Simulation summary

GaSi2Ge in R3m / PET-OMat-S (machine-learned potential) / cell volume V (hexagonal axes): 224.0 Å³ / number of formula units Z: 3
C49-titanium disilicide / GGA-PBEsol / volume of the conventional unit cell (Z = 4): 167.1 Å³
cubic Mg₂Cu in Fm-3m / GGA-PBEsol / volume of the unit cell (Z = 4): 240.3 Å³
orthorhombic TiPdSi in Pnma / r2SCAN meta-GGA / unit cell volume (Z = 4): 176.4 Å³
monoclinic W₂MoS₃Se₃ in Cm / r²SCAN+D3(BJ) / unit cell volume (Z = 2): 347.9 Å³
CaMg2Bi2 in P-3m1 / BEEF-vdW / volume of the unit cell (Z = 1): 157.6 Å³ / volume per atom: 31.51 Å³
RbMnO4 in Pnma / GGA-PBEsol / cell volume: 410.7 Å³ / number of formula units Z: 4
tetragonal La₂AuO₂ in I4/mmm / r2SCAN meta-GGA / volume of the unit cell: 212.4 Å³ / number of formula units Z: 2
orthorhombic Ca₂MgAs₂ in Cmc2₁ / r²SCAN+rVV10 / cell volume (20 atoms): 498.6 Å³
monoclinic ordered Al₀.₂₅In₀.₇₅Sb in Cm / DFT-LDA / volume of the conventional unit cell: 517.3 Å³ / number of atoms in the cell: 16
rhombohedral Ag₃Cu₂PdSn₂ in R3m / GGA-PBEsol / volume of the conventional unit cell (hexagonal axes, 24 atoms): 395.0 Å³ / volume per atom: 16.46 Å³
trigonal Na₂LiTaNb₂O₆ in P3m1 / r2SCAN meta-GGA / unit cell volume: 125.2 Å³ / number of formula units Z: 1 / volume per atom: 10.43 Å³
FeF3 in I4/mcm / r²SCAN+U / volume of the unit cell: 221.9 Å³ / number of atoms in the cell: 16 / volume per atom: 13.87 Å³
rhombohedral Eu₃Au₂ in R-3 / r2SCAN meta-GGA / volume of the conventional unit cell (hexagonal axes): 1338 Å³ / number of formula units Z: 9
Pb4S3Se in I4/mmm / r2SCAN meta-GGA / conventional cell volume: 438.1 Å³ / number of formula units Z: 2
trigonal InGa₅PBi₅ in P3m1 / r2SCAN meta-GGA / unit cell volume (Z = 1): 371.8 Å³